| crystal | space group | case | method | remark | result |
|---|---|---|---|---|---|
| Ca2LaRh | Pnma | - | DFT (r2SCAN) | - | avg. Bader charge (Ca) 1.16 e; avg. Bader charge (La) 0.26 e; avg. Bader charge (Rh) -2.58 e |
| HgIn2PaI6 | R3 | - | r²SCAN+rVV10 | - | E_hull 91 meV/atom; cohesive energy per atom 2.86 eV/atom; density 5.10 g/cm³; ΔHf (incl. SOC) -0.680 eV/atom |
| CoPtSn4 | P4/mmm | - | DFT (r2SCAN) | - | average QTAIM atomic volume of Co 15.3 Å^3; average QTAIM atomic volume of Pt 24.2 Å^3; average QTAIM atomic volume of Sn 21.5 Å^3 |
| CaYAgTe3 | Pnma | - | r²SCAN+rVV10 | - | rms vibrational amplitude of silver along a single axis at T = 0 K 0.048 Å; rms vibrational amplitude of calcium along a single axis at T = 0 K 0.059 Å; rms vibrational amplitude of yttrium along a single axis at T = 0 K 0.042 Å; rms vibrational amplitude of tellurium along a single axis at T = 0 K 0.040 Å |
| RbNp2Br7 | Cmmm | - | r²SCAN+rVV10 | - | hole mass parallel to the c-axis 2.6 m₀; hole eff. mass (a direction) 4.9 m₀; m*h,b 35 m₀ |
| Fe2Pt3Ni | P4/mmm | - | DFT (PBEsol) | - | volume per atom 13 A^3/atom |
| ZrN (100) [Fm-3m]/Rb2SnCl6 (100) [Fm-3m] interface | - | - | r²SCAN+rVV10 with HSE06 band edges | this method failed a lab check: a barrier's change between two metals on one substrate | n-type barrier height 0.66 eV; p-type barrier height 3.11 eV |
| Ta3PdN | Cmcm | - | DFT (r2SCAN) | - | resistivity–mean free path product along the worst axis 29.8 ×10⁻¹⁶ Ω m² |
| CrOF | P21/c | - | r²SCAN+U | - | elastic constant C44 122 GPa; elastic constant C55 73.2 GPa; elastic constant C66 90.0 GPa; elastic constant C15 4.9 GPa; elastic constant C25 2.2 GPa; elastic constant C35 -7.8 GPa |
| Tl2In2SnCl6 | C2/m | - | r²SCAN+rVV10 | - | energy spacing of the two uppermost valence bands 0.26 eV |
| SrAgW2O8 | P-1 | - | DFT (r2SCAN) | - | elastic constant C45 -7.1 GPa; elastic constant C46 -10.8 GPa; elastic constant C56 -12.3 GPa |
| ordered Mg2Ta0.5Nb0.5N3 | Cm | - | DFT (r2SCAN) | - | direction-averaged optical dielectric constant 5.063; long-wavelength index of refraction (isotropic average) 2.250 |
| Cu8Al7VO16 | R-3m | - | B3LYP | - | heat of formation -2.3 eV/atom |
| double perovskite Sr2FeSbO6 | P21/c | - | r²SCAN+U | - | largest sphere-integrated spin magnetic moment 4.01 μ_B; total energy of the lowest non-AM ordering minus that of the lowest AM ordering -0.5 meV per magnetic atom |
| Zr2Pd2Sn | P4/mbm | - | DFT (r2SCAN) | - | Im ε_inter at ħω = 3 eV 17; Im ε_inter at ħω = 5 eV 9.6 |
| BaCdCu | P-6m2 | - | vdW-DF2 | - | heat of formation -0.4 eV/atom |
| CaY2Ge2 | P4/mbm | - | DFT (r2SCAN) | - | Im ε_inter at ħω = 0.5 eV 15; Im ε_inter at ħω = 0.75 eV 13; Im ε_inter at ħω = 1 eV 16; Im ε_inter at ħω = 1.25 eV 15; Im ε_inter at ħω = 1.5 eV 20; Im ε_inter at ħω = 2 eV 18 |
| Ni5RuAl6 | Cmmm | - | DFT (r2SCAN) | - | absorption cross section per particle volume (C_abs/V) for a small sphere immersed in water, 400 to 700 nm 22 μm²/μm³; absorption cross section per particle volume (C_abs/V) for a small sphere immersed in water, 700 to 1350 nm 7.8 μm²/μm³ |
| ordered AlP0.4As0.4Sb0.2 | Imm2 | - | DFT (PBEsol) | - | polycrystalline longitudinal sound velocity 6.069 km/s; speed of sound (shear waves, polycrystal) 3.400 km/s; elastic Debye temperature θD 396.5 K |
| SmCuSn | P63mc | - | DFT (r2SCAN) | - | electron-phonon interaction constant λel-ph 0.09; share of the total EPC constant due to the three lowest-frequency phonon branches 21 %; superconducting critical temperature Tc in the absence of 4f moments 0.00 K; Tc (anisotropic gap, no 4f moments) 0.00 K; electronic heat capacity coefficient renormalised by electron-phonon coupling 0.99 mJ/(K² mol of formula units); D(EF) including both spins 0.13 per eV per atom |
| GaAs | - | P interstitial (P_i), under the most favorable growth conditions for the defect | r²SCAN with HSE06 band edges | - | formation energy in the 0 charge state with the Fermi level at the valence band maximum 3.72 eV; formation energy in the -1 charge state with the Fermi level at the valence band maximum 4.70 eV; formation energy in the -2 charge state with the Fermi level at the valence band maximum 6.60 eV; formation energy in the -3 charge state with the Fermi level at the valence band maximum 7.96 eV |
| La2MgTiO6 | P21/c | La vacancy, in the growth that favours it most | r²SCAN with HSE06 band edges | further charges may be stable | formation energy for EF in the middle of the band gap 0.96 eV |
| K3U2ZrS6 | C2/m | - | r²SCAN+rVV10 | - | nearest-neighbour bond length d(Zr–S) 2.67 Å; nearest-neighbour bond length d(U–S) 2.79 Å; nearest-neighbour bond length d(K–S) 3.11 Å |
| C12H7CuN6O2 | P21 | - | r²SCAN+rVV10 | - | nearest-neighbour bond length d(N–H) 1.03 Å; nearest-neighbour bond length d(C–H) 1.09 Å; nearest-neighbour bond length d(C–N) 1.15 Å; nearest-neighbour bond length d(C–O) 1.22 Å; dNN(C–C) 1.38 Å; nearest-neighbour bond length d(Cu–N) 1.91 Å |